Calculated properties

Crystal; Symmetry; Method; KR (300 K, HSE06) [GPa]; Mean αL (HSE06, 300–1000 K) [ppm/°C]; Coefficient of linear thermal expansion αL at 300 K, averaged over directions (HSE06 hybrid functional) [ppm/°C]; Average Grüneisen parameter at 300 K (HSE06); Constant-pressure heat capacity Cp at 300 K (HSE06) [J/(mol K)]; HSE06 thermal pressure coefficient at 300 K [MPa/K]; experimental value
chalcopyrite CuAlTe₂; -; first-order quasi-harmonic phonons in HSE06 (with r2SCAN's k-mesh correction); 50.3; 10.3; 9.7; 1.07; 94.8; 1.51; linear thermal expansion coefficient 9.13 10⁻⁶/K (chalcopyrite, powder, 298 K, average over directions, (2a+c)/3, X-ray diffraction)
half-Heusler TiPtGe; F-43m, #216; first-order quasi-harmonic phonons in HSE06 (with r2SCAN's k-mesh correction); 169.4; 7.1; 6.7; 1.57; 69.6; 3.44; -